DFT results

- ferroelectric lithium tantalate (space group R3c, No. 161): DFT (PBEsol) unit cell volume (hexagonal axes, Z = 6) 314.9 Å³
- trigonal Ge2O8Sr3Zn (space group P-3m1, No. 164): r2SCAN meta-GGA unit-cell volume 190.4 Å³, number of atoms in the cell 14, volume per atom 13.60 Å³
- monoclinic ruthenium tetraphosphide (space group C2/c, No. 15): r2SCAN meta-GGA unit cell volume (Z = 8) 622.4 Å³, volume per atom 15.56 Å³
- Fe6IrRh2Au3 (space group C2/m): r2SCAN meta-GGA cell volume (Z = 2) 338.6 Å³, volume per atom 14.11 Å³
- rhombohedral B6K2Ni9 (space group R-3c, No. 167): r2SCAN meta-GGA cell volume V (hexagonal axes, 102 atoms) 1185 Å³, volume per atom 11.62 Å³
- BaLaCuO4 (space group I4mm): r2SCAN meta-GGA cell volume V (Z = 2) 196.4 Å³
- monoclinic Ba2Li3N4Ta (space group C2/c, No. 15): DFT (PBEsol) volume of the unit cell 600.4 Å³, number of atoms in the cell 40, volume per atom 15.01 Å³
- α-CrO4Sr2: DFT (PBEsol) unit cell volume 176.2 Å³, number of formula units Z 2
- zinc-blende CdS (space group F-43m): r²SCAN+D4 conventional cell volume (8 atoms) 200.8 Å³, volume per atom 25.10 Å³
- monoclinic HfS6SnTi (space group Cm, No. 8): rVV10 unit-cell volume (18 atoms) 401.9 Å³
- Sr2MgWO6 (space group I4/m): r2SCAN meta-GGA volume of the unit cell 247.3 Å³, number of atoms in the cell 20, volume per atom 12.36 Å³
- orthorhombic MoO3Y (space group Pnma, No. 62): r²SCANh cell volume 242.4 Å³, number of formula units Z 4, volume per atom 12.12 Å³
- tetragonal MgO2Sn (space group P4mm, No. 99): r²SCAN+D3(BJ) volume of the unit cell (4 atoms) 69.14 Å³
- tetragonal HgSnZr2 (space group P4/mmm, No. 123): PET-OMat-S (machine-learned potential) unit cell volume (Z = 1) 87.51 Å³
- rhombohedral Ag3AuTe2 (space group R32, No. 155): PET-OMat-S (machine-learned potential) cell volume (hexagonal axes) 467.8 Å³, number of formula units Z 3
- tetragonal AlGe5Ni4Ru2 (space group I4/mmm, No. 139): DFT (PBEsol) volume of the conventional unit cell (Z = 2) 303.8 Å³, volume per atom 12.66 Å³